Simulation summary

formula, space group, method, result
Sc2IrPtGa4, Amm2, r2SCAN, mean Bader basin volume (Sc) 11.3 Å³; mean Bader basin volume (Ir) 24.3 Å³; mean Bader basin volume (Pt) 24.1 Å³; mean Bader basin volume (Ga) 15.8 Å³
Ga2SnY2, No. 65, r2SCAN, mean Bader basin volume (Y) 17.4 Å³; mean Bader basin volume (Ga) 23.0 Å³; mean Bader basin volume (Sn) 35.3 Å³
half-Heusler NiSiTi, -, r2SCAN, mean Bader basin volume (Ti) 9.8 Å³; mean Bader basin volume (Ni) 15.3 Å³; mean Bader basin volume (Si) 17.4 Å³
H3RhY, No. 63, r2SCAN, mean Bader basin volume (Y) 13.6 Å³; mean Bader basin volume (Rh) 19.2 Å³; mean Bader basin volume (H) 5.8 Å³
Hf2NiSi2, No. 12, r2SCAN, mean Bader basin volume (Hf) 14.2 Å³; mean Bader basin volume (Ni) 14.0 Å³; mean Bader basin volume (Si) 17.4 Å³
EuGeK2Se5, No. 14, r²SCAN+rVV10, mean Bader basin volume (K) 22.2 Å³; mean Bader basin volume (Eu) 20.2 Å³; mean Bader basin volume (Ge) 15.5 Å³; mean Bader basin volume (Se) 35.1 Å³
La2MgY2, No. 12, r2SCAN, mean Bader basin volume (La) 37.1 Å³; mean Bader basin volume (Y) 30.4 Å³; mean Bader basin volume (Mg) 31.9 Å³
AuPt4Pu, No. 216, r2SCAN, mean Bader basin volume (Pu) 17.9 Å³; mean Bader basin volume (Pt) 17.4 Å³; mean Bader basin volume (Au) 19.9 Å³
CDy5Si3, No. 193, r2SCAN, mean Bader basin volume (Dy) 17.4 Å³; mean Bader basin volume (Si) 31.5 Å³; mean Bader basin volume (C) 16.7 Å³
LaMgPd2Zn2, No. 164, r2SCAN, mean Bader basin volume (La) 23.3 Å³; mean Bader basin volume (Mg) 6.1 Å³; mean Bader basin volume (Pd) 25.8 Å³; mean Bader basin volume (Zn) 17.7 Å³
LaNi3Pd2, No. 191, r2SCAN, mean Bader basin volume (La) 19.9 Å³; mean Bader basin volume (Ni) 14.0 Å³; mean Bader basin volume (Pd) 16.9 Å³
Mn6Si5, No. 72, r2SCAN, mean Bader basin volume (Mn) 10.8 Å³; mean Bader basin volume (Si) 14.1 Å³
In2NbS6Ta2, No. 155, r2SCAN, mean Bader basin volume (In) 31.2 Å³; mean Bader basin volume (Ta) 13.2 Å³; mean Bader basin volume (Nb) 13.0 Å³; mean Bader basin volume (S) 23.5 Å³
Y2Ir4CuSi3, P-4m2, r2SCAN, mean Bader basin volume (Y) 14.3 Å³; mean Bader basin volume (Ir) 23.4 Å³; mean Bader basin volume (Cu) 12.0 Å³; mean Bader basin volume (Si) 10.5 Å³
NbTaW, No. 12, r2SCAN, mean Bader basin volume (Ta) 16.5 Å³; mean Bader basin volume (Nb) 15.6 Å³; mean Bader basin volume (W) 19.5 Å³
NbWMo2, P4/mmm, r2SCAN, mean Bader basin volume (Nb) 14.6 Å³; mean Bader basin volume (W) 17.0 Å³; mean Bader basin volume (Mo) 16.6 Å³
Au6ZnGe, I4/mmm, r2SCAN, mean Bader basin volume (Au) 18.9 Å³; mean Bader basin volume (Zn) 11.9 Å³; mean Bader basin volume (Ge) 14.9 Å³
Ba2O5Te, No. 5, r2SCAN, mean Bader basin volume (Ba) 27.0 Å³; mean Bader basin volume (Te) 10.6 Å³; mean Bader basin volume (O) 18.0 Å³
h-yttrium indium oxide, -, r2SCAN, mean Bader basin volume (Y) 12.5 Å³; mean Bader basin volume (In) 13.5 Å³; mean Bader basin volume (O) 14.7 Å³
NiPd2Rh2, No. 164, r2SCAN, mean Bader basin volume (Ni) 11.3 Å³; mean Bader basin volume (Rh) 14.2 Å³; mean Bader basin volume (Pd) 14.8 Å³
AcBrO8Re2, No. 12, r2SCAN, mean Bader basin volume (Ac) 22.7 Å³; mean Bader basin volume (Re) 12.4 Å³; mean Bader basin volume (O) 19.5 Å³; mean Bader basin volume (Br) 42.0 Å³
AlPd2Zr3, No. 123, r2SCAN, mean Bader basin volume (Zr) 15.8 Å³; mean Bader basin volume (Pd) 21.4 Å³; mean Bader basin volume (Al) 20.7 Å³
Br6IrSb, No. 5, r²SCAN+rVV10, mean Bader basin volume (Ir) 16.4 Å³; mean Bader basin volume (Sb) 20.6 Å³; mean Bader basin volume (Br) 34.0 Å³
BaLaMgNbO6, F-43m, r2SCAN, mean Bader basin volume (Ba) 20.5 Å³; mean Bader basin volume (La) 19.2 Å³; mean Bader basin volume (Mg) 4.3 Å³; mean Bader basin volume (Nb) 8.4 Å³; mean Bader basin volume (O) 13.0 Å³